First-principles data

* spinel Tm$_{2}$CdS$_{4}$: HSE06 (remark: 4f levels left out) calculated band-gap energy 2.14 eV [lab value: optical gap = 2.4 eV (spinel, approximate, optical absorption)]
* Sc$_{2}$Fe$_{3}$Sn (space group P6$_{3}$/mmc): r²SCAN density of states at the Fermi level 0.35 per eV per atom
* Cu$_{2}$ZnSiSe$_{3}$S (space group P1): r²SCAN V/N 20.3 Å³/atom
* Mg2InMoO6 (space group P1): r2SCAN+U and HSE06 clamped-ion dielectric permittivity ε(∞) 4.38, ionic dielectric constant ε$_{ion}$ 12.4, refractive index (RI) 2.09, birefringence magnitude 0.037, sub-bandgap reflectance 0.125, electronic polarizability volume 14.1 Å³ per formula unit
* CsCmO$_{3}$ (space group Pm-3m): r²SCAN bare Drude plasma energy 2.45 eV, lowest plasmon energy 2.58 eV, width of the transparent region above the plasmon frequency 0.00 eV, −Re(ε)/Im(ε) at a wavelength of 633 nm 0.99, solar energy absorption of an opaque layer 54 %, luminous transmittance of a 10 nm thick film 77 %
* Cu$_{2}$CdSiSeS$_{3}$ (space group Cm), point defect Cr$_{Cu}$: r2SCAN with HSE06 band edges (remark: further charges may be stable) (1+/0) donor level above the valence band 1.03 eV, (1+/0) donor level below the conduction band 1.06 eV
* Dy$_{4}$B$_{6}$O$_{15}$ (space group C2/c): r²SCAN isochoric specific heat capacity (298 K) 0.383 J/(g K)
* Ba$_{2}$InNbO$_{6}$ (barium indium niobate) (space group Fm-3m): r²SCAN heat of formation -2.90 eV per atom
* Sc$_{3}$Te (space group P2$_{1}$/m): r²SCAN V/N 24.4 Å³/atom
* AgHgSI (010) surface (space group P2$_{1}$2$_{1}$2$_{1}$), 3.8 Å thick: r²SCAN surface energy 0.14 J/m^2
* Cs$_{4}$UO$_{2}$(CO$_{3}$)$_{3}$ (space group C2/c): r²SCAN energy above the ground-state hull 0.0 meV per atom, energy of cohesion 5.49 eV per atom, ρ$_{calc}$ 4.51 g/cm3, ΔH$_{f}$ (incl. SOC) -2.216 eV per atom
* MgCo$_{2}$Ge (space group Fm-3m): r²SCAN CIE L* 79, CIELAB a* (+ red, − green) -3, color parameter b* 8, CIE 1976 a,b chroma 9